Calculated properties

Nb3VMo (C2/m, monoclinic)
functional: r²SCAN
n(Nb 4d) per atom summed over filled states: 4.3
Nb 4d-band center vs. E_F (occupied states): -1.92 eV
n(V 3d) per atom summed over filled states: 3.8
V 3d-band center vs. E_F (occupied states): -1.36 eV
n(Mo 4d) per atom summed over filled states: 5.3
Mo 4d-band center vs. E_F (occupied states): -2.01 eV

C6H14AgClN2O4 (P2_1/m, monoclinic)
functional: r2SCAN+rVV10
n(Ag 4d) per atom summed over filled states: 9.8
mean energy of the filled silver 4d states measured from the valence band edge: -1.86 eV
n(C 2p) per atom summed over filled states: 2.9
mean energy of the filled carbon 2p states measured from the valence band edge: -4.54 eV
n(O 2p) per atom summed over filled states: 4.7
mean energy of the filled oxygen 2p states measured from the valence band edge: -3.78 eV

Mg5Pd4In4 (I4/m, tetragonal)
functional: r²SCAN
n(Pd 4d) per atom summed over filled states: 9.5
Pd 4d-band center vs. E_F (occupied states): -3.45 eV
n(In 5s) per atom summed over filled states: 1.4
In 5s-band center vs. E_F (occupied states): -5.69 eV
n(In 5p) per atom summed over filled states: 2.4
In 5p-band center vs. E_F (occupied states): -2.99 eV

BiSc2WO8 (Cmmm)
functional: r²SCAN
n(Bi 6s) per atom summed over filled states: 1.4
Bi 6s-band center vs. E_F (occupied states): -8.75 eV
n(Bi 6p) per atom summed over filled states: 1.1
Bi 6p-band center vs. E_F (occupied states): -5.06 eV
n(Sc 3d) per atom summed over filled states: 1.1
Sc 3d-band center vs. E_F (occupied states): -3.75 eV